Calculated properties

compound	symmetry	method	result
monoclinic Cr2O2(CO3)	C2/c	DFT-r2SCAN	unit-cell volume (Z = 4) 299.2 Å³
tetragonal BaSc2Ga2	I4/mmm	DFT-PBE	unit cell volume 271.9 Å³; number of formula units Z 2
SrAcFeReO6	P4/mmm	r²SCAN+U	unit-cell volume (Z = 2) 254.0 Å³
rhombohedral Mg2Pd3Sn2	R3m	DFT-r2SCAN	cell volume (hexagonal axes) 386.5 Å³; number of formula units Z 3; volume per atom 18.41 Å³
monoclinic In5Te6	C2/m	r²SCAN+rVV10	unit cell volume 668.8 Å³; number of atoms in the cell 22
hexagonal TbPtIn	P-62m	DFT-r2SCAN	volume of the conventional unit cell 195.8 Å³; number of formula units Z 3
orthorhombic HfTiMo	Cmcm	DFT-r2SCAN	unit cell volume (12 atoms) 216.0 Å³
orthorhombic Ti8VMo3Al4	Pmm2	DFT-r2SCAN	unit-cell volume 255.2 Å³; number of atoms in the cell 16
trigonal PtAl2	P-3m1	revPBE	unit cell volume 47.85 Å³; number of formula units Z 1
triclinic ScIn2AuO6	P-1	DFT-HSE06	unit-cell volume 120.4 Å³; number of formula units Z 1
tetragonal Rb2MgSnO4	I-4	DFT-HSE06	unit-cell volume (16 atoms) 294.1 Å³
Th2N2Te	P-3m1	DFT-PBE	unit cell volume 110.1 Å³; number of atoms in the cell 5
CsCl-type RhAl	-	vdW-DF-C09	volume of the conventional unit cell (Z = 1) 26.69 Å³
Mg4Hf3ZrRh4Ga4	P-43m	DFT-r2SCAN	cell volume V (16 atoms) 267.6 Å³
tetragonal MnRuO4	I4_1md	r²SCAN+U	unit cell volume 239.0 Å³; number of atoms in the cell 24
tetragonal LaAsSb	P4/nmm	SevenNet-0 (machine-learned potential)	volume of the unit cell (6 atoms) 165.9 Å³
tetragonal Ga2SbBi	I-42d	DFT-PBE	unit cell volume 507.4 Å³; number of atoms in the cell 16; volume per atom 31.71 Å³
trigonal Zr2SSeTe2	P3m1	DFT (LDA)	unit cell volume 154.2 Å³; number of formula units Z 1
ZrPtSi2	Pmn21	DFT-PBEsol	conventional cell volume (Z = 2) 123.8 Å³
triclinic HfSe2I2	P-1	HSE06+D3	unit cell volume (10 atoms) 326.8 Å³
monoclinic NbVO4F2	P2_1	r²SCAN+rVV10	cell volume 416.0 Å³; number of atoms in the cell 32
orthorhombic SnS	Pnma	rev-vdW-DF2	unit cell volume 196.5 Å³; number of formula units Z 4
1:2 ordered perovskite Ba3MgTa2O9	-	revPBE+D3	unit cell volume (15 atoms) 206.2 Å³
orthorhombic InGaS2	Pmn2_1	DFT-r2SCAN	unit cell volume 183.7 Å³; number of formula units Z 2
orthorhombic Ga5As4Sb	Imm2	PET-OMAD-S (machine-learned potential)	cell volume 475.7 Å³; number of atoms in the cell 20; volume per atom 23.78 Å³
cubic TlPbI3	Pm-3m	revPBE	volume of the conventional unit cell 269.2 Å³; number of formula units Z 1
monoclinic In2Ga2STe5	Cm	DFT-PBEsol	unit cell volume 624.7 Å³; number of atoms in the cell 20
RbCuHfTe2Se	Cmcm	r²SCAN+rVV10	unit cell volume (24 atoms) 665.3 Å³
Li2Ag	P6/mmm	DFT-r2SCAN	volume of the conventional unit cell 48.42 Å³; number of atoms in the cell 3
cubic W3Nb	Pm-3n	DFT (LDA)	volume of the conventional unit cell (8 atoms) 129.3 Å³
triclinic FeVWO7	P-1	r²SCAN+U	volume of the conventional unit cell (20 atoms) 352.4 Å³
trigonal PdAu2AgIn	P3m1	DFT-r2SCAN	cell volume V 97.89 Å³; number of formula units Z 1